Computed values

- FeCo3Ni12 (P4/mmm): MACE-MPA-0 (machine-learned potential) (remark: without LO-TO splitting) ω_max(Γ) 263 cm^-1